First-principles data

Calculations on orthorhombic Cu1 Ge2 Mn5 (Amm2, no. 38) with DFT (r2SCAN) (remark: another spin order may be lower) yield a total magnetic moment of 13.72 μB/formula unit.

With vdW-DF-cx, we obtain for orthorhombic Ag3 Au1 O10 Ru2 (Pmm2, no. 25) a magnetic moment of 0.26 μB per formula unit.

Calculations on tetragonal Be16 Pb1 Se32 Zn15 (I$\bar{4}$, no. 82) with HSEsol yield a total spin moment per formula unit of 0.00 μB.

With DFT (r2SCAN), we obtain for raspite (PbWO4) (P21/c) a total magnetic moment per formula unit of 0.00 μB.

Calculations on rhombohedral Ba2 Cd1 Fe1 (R3m, no. 160) with hybrid DFT (HSE06) yield a net moment per formula unit of 0.00 μB.

Calculations on trigonal S4 Se2 V2 Zr1 (P$\bar{3}$m1, no. 164) with vdW-DF2 (remark: another spin order may be lower) yield a net moment per formula unit of 2.07 μB.

Calculations on tetragonal Fe1 Ir2 Mn1 (P4/mmm, no. 123) with DFT (r2SCAN) yield a magnetic moment of 0.00 μB per formula unit.

Calculations on Co2PtNi (C2/m) with DFT-PBE (remark: another spin order may be lower) yield a magnetic moment per formula unit of 4.40 μB.

With DFT (r2SCAN), we obtain for tetragonal Be3 Mg1 Se4 (P$\bar{4}$m2, no. 115) a total magnetic moment per formula unit of 0.00 μB.

With DFT (r2SCAN), we obtain for Hf2B3 (Cmcm) a total magnetic moment per formula unit of 0.00 μB.

Calculations on orthorhombic Na1 Sb1 Sr1 (Pnma, no. 62) with r2SCAN+rVV10 yield a magnetic moment of 0.00 μB/formula unit.

With DFT (r2SCAN), we obtain for orthorhombic B2 Gd1 Pt5 (Cmc2$_{1}$, no. 36) (remark: the magnetic order is undecided) a magnetic moment per formula unit of 0.00 μB.

With hybrid DFT (HSE06), we obtain for KRuTeO6 (P312) (remark: not the ground state) a net moment per formula unit of 3.00 μB.

With r2SCANh, we obtain for triclinic Al8 As8 Ga7 Lu1 P8 (P1, no. 1) a magnetic moment of 0.00 μB per formula unit.

With vdW-DF-cx, we obtain for trigonal germanium ditelluride (GeTe$_{2}$) (P$\bar{3}$m1, no. 164) a total spin moment of 0.00 μB per formula unit.

With DFT (r2SCAN), we obtain for rhombohedral Ag3 As7 Ni16 Sn3 (R3m, no. 160) a total magnetic moment of 0.00 μB per formula unit.